Crystal & Space group & System & Functional & Remark & Result \\
\hline
SrMnO$_3$ & C2/c & - & r²SCAN+U & - & net magnetic moment 0.0 μB/atom \\
Y$_2$Pt$_3$AuSn$_4$ & P$\bar{4}$m2 & - & r²SCAN & - & states at Fermi level with spin-orbit coupling 0.37 per eV per atom \\
Sc3CoAl3Si2 & P-62m & - & r²SCAN & - & mean Bader charge (Sc) 1.50 e; mean Bader charge (Co) -3.38 e; mean Bader charge (Al) 1.31 e; mean Bader charge (Si) -2.53 e \\
Sc$_2$AsS & R$\bar{3}$m & - & PET-OMat-S (machine-learned potential) & - & bulk modulus 88 GPa \\
CdGa$_2$Se$_4$ & P$\bar{4}$2m & - & LDA & - & lowest optical phonon at the zone centre (negative if imaginary) 59.82 cm⁻¹ \\
Ta$_2$InC & P6$_3$/mmc & - & r²SCAN & - & states at the Fermi level 0.40 per eV per atom \\
Y$_3$AlO$_6$ & Cmc2$_1$ & - & r²SCAN+U, at the ground state's structure & - & estimated depth of Ce³⁺'s 5d level below the conduction band 0.81 eV \\
Zn4BeS5 & I-4m2 & at 600 K & r²SCAN & - & cubic forces at classical thermal displacements percent of harmonic 27; four phonon percent of heat carrying phonons scattering 21; tunnelling percent of conductivity 3 \\
SnPb3S3Se & R3m & - & LDA & - & elastic constant C44 55.98 GPa; Poisson's ratio (Hill average) 0.256; longitudinal speed of sound in a polycrystal 3.815 km/s; transverse speed of sound in a polycrystal 2.184 km/s; elastic Debye temperature 247.9 K \\
NaLuPdO$_3$ & C2/m & - & r²SCAN & - & mean Bader basin volume (Na) 8.3 Å³; mean Bader basin volume (Lu) 12.1 Å³; mean Bader basin volume (Pd) 16.0 Å³; mean Bader basin volume (O) 13.4 Å³ \\
TbAl$_2$ & Fd$\bar{3}$m & - & GGA-PBEsol & doubtful & density of states within about 0.4 eV of the Fermi level 2.398 states/eV per atom \\
hexagonal C(0001)/hexagonal MoTe$_2$(0001) junction & - & - & r²SCAN+rVV10 & - & shortest distance across 3.67 Å; interface dipole -0.317 eV \\